Computed values

Si₀.₉₂Zr₀.₀₈O₁.₅₃N₀.₃₁₃ glass by r2SCAN+rVV10 (remark: a learned potential made the glass) => density 2.74 g/cm³
amorphous Hf37La31Al25Zr7 oxynitride with 22% N by r2SCAN+rVV10 (remark: a learned potential made the glass) => density 6.86 g/cm³
61TiO₂–39ZrO₂ glass (mol%) by r2SCAN+rVV10 (remark: a learned potential made the glass) => density 4.58 g/cm³
Ba4Pd3Si16As4 (space group P-43n) by DFT-r2SCAN => density 4.71 g/cm³, energy above competing phases 153 meV/atom, cohesive energy 4.32 eV/atom
Ge₅S₄₈Te₄₇ glass by r2SCAN+rVV10 (remark: a learned potential made the glass) => density 4.26 g/cm³
Ba4Pt6O19 (space group I23) by DFT-r2SCAN => density 8.09 g/cm³, energy above competing phases 11 meV/atom, cohesive energy 4.65 eV/atom, states at Fermi level 0.32 per eV per atom
Y5Sb4S (space group C2/m) by DFT-r2SCAN => density 5.68 g/cm³, energy above competing phases 23 meV/atom, cohesive energy 4.92 eV/atom, states at Fermi level 0.22 per eV per atom
CuGaCl₄ (space group P4̄2c, #112) by r2SCAN+rVV10 => density 3.23 g/cm³, energy above competing phases -34 meV/atom, cohesive energy 3.22 eV/atom
Hf₃Ti₂TaN₆ (space group P6̄m2, #187) by DFT-r2SCAN => density 11.54 g/cm³, energy above competing phases 66 meV/atom, cohesive energy 7.20 eV/atom, states at Fermi level 0.44 per eV per atom
ordered K₀.₅Li₀.₅BiS₂ (space group Cmcm, #63) by r2SCAN+rVV10 => density 5.03 g/cm³, energy above competing phases 12 meV/atom, cohesive energy 3.39 eV/atom
Ba₂Pd₄SnAs₃ (space group P4̄m2, #115) by DFT-r2SCAN => density 7.93 g/cm³
Co₃Al₃Si₄ (space group Im3̄m, #229) by DFT-r2SCAN => density 4.73 g/cm³, energy above competing phases 41 meV/atom, cohesive energy 4.71 eV/atom, states at Fermi level 0.27 per eV per atom
La₃Ag₄Al₄ (space group Immm, #71) by DFT-r2SCAN => density 6.11 g/cm³, energy above competing phases 55 meV/atom, cohesive energy 3.79 eV/atom, states at Fermi level 0.75 per eV per atom
VO2(M1) (space group P21/c) by r2SCAN+U => density 4.64 g/cm³, energy above competing phases 9 meV/atom; vs experiment: density = 4.65 g/cm³
Ti3Pd2Te (space group I4/mmm) by DFT-r2SCAN => density 6.72 g/cm³, energy above competing phases 92 meV/atom, cohesive energy 4.65 eV/atom, states at Fermi level 0.57 per eV per atom
42.2TiO₂–20.5Al₂O₃–37.3HfO₂ glass (mol%) by r2SCAN+rVV10 (remark: a learned potential made the glass) => density 5.678 g/cm³, Young's modulus 142.817 GPa, mean coordination of the cations 5.571, mean bond length 1.970 Å, formation energy -3.402 eV/atom